DFT results

Crystal  Symmetry  Functional  Result
PtPdSi  I-4m2  r²SCAN  unit cell volume 92.28 Å³; number of atoms in the cell 6
Ni1 Rh1 Y1  #74  r²SCAN+rVV10  volume of the unit cell (Z = 4) 193.5 Å³
ZrRh  Pm-3m  GGA-PBE  unit cell volume 35.77 Å³; number of atoms in the cell 2
Al2 O5 Si1  #9  r²SCAN  volume of the conventional unit cell (Z = 4) 270.4 Å³; volume per atom 8.450 Å³
Mo1 P4 Ta1 Zr2  #25  r²SCAN+D3(BJ)-ATM  volume of the conventional unit cell (8 atoms) 133.9 Å³; volume per atom 16.73 Å³
wurtzite CdSe  P63mc  r²SCAN  conventional cell volume (Z = 2) 115.5 Å³
Ni5 O3 S5  #8  GGA-PBEsol  unit cell volume (Z = 2) 332.7 Å³
hcp Cu  #194  vdW-DF-cx  volume of the conventional unit cell 22.98 Å³; number of atoms in the cell 2
MgTiRhIn  F-43m  GGA-PBEsol  conventional cell volume (16 atoms) 261.2 Å³; volume per atom 16.32 Å³
Fe5 Sb4  #44  r²SCAN  cell volume (18 atoms) 312.8 Å³
Ge3 N2  #166  OFR2  unit cell volume (hexagonal axes) 191.8 Å³; number of formula units Z 3; volume per atom 12.79 Å³
Be4 Pd5 Zn1  #123  r²SCAN  cell volume 116.9 Å³; number of formula units Z 1
O4 Si1 Sn1  #65  PW91  cell volume V 122.5 Å³; number of formula units Z 2
Be2 Cd1 Hg1 S4  #156  GGA-PBE  volume of the unit cell 159.1 Å³; number of formula units Z 1
As1 Ru1 Zn1  #129  MACE-MPA-0 (machine-learned potential)  conventional cell volume 99.16 Å³; number of formula units Z 2; volume per atom 16.53 Å³
Ru1 Te2  #164  r²SCAN+rVV10  conventional cell volume 71.70 Å³; number of formula units Z 1; volume per atom 23.90 Å³